First-principles data

Q: What does rSCAN give for ZrAuAl intermetallic (F-43m, No. 216)?
A: The unit cell volume is 248.8 Å³, the number of formula units Z is 4 and the volume per atom is 20.73 Å³.

Task: estimate the BEEF-vdW result for orthorhombic GeSe.
Answer: unit cell volume 209.5 Å³ and number of atoms in the cell 8

Q: What does DFT-r2SCAN give for MoAgZn6 (Fm-3m)?
A: The unit cell volume is 464.6 Å³ and the number of atoms in the cell is 32.

Q: What does mBEEF give for platinum cadmium boride (Pt2CdB) (P-3m1, No. 164) (remark: doubtful: it relaxed to a cell whose proportions differ from the given one's by over 8%)?
A: The unit cell volume (4 atoms) is 59.00 Å³.